URhSi (space group Pnma)
functional: r²SCAN
U 6d partial density of states at the Fermi level per eV per U atom: 0.27
U 5f partial density of states at the Fermi level per eV per U atom: 1.89
Rh 4d partial density of states at the Fermi level per eV per Rh atom: 0.32
Si 3p partial density of states at the Fermi level per eV per Si atom: 0.23

Co$_2$Sn$_3$Pb (space group Fmm2), P = 6 GPa
functional: PBEsol
lowest q = 0 optical phonon frequency ν$_{opt}$ (minus sign if imaginary): 103.1 cm⁻¹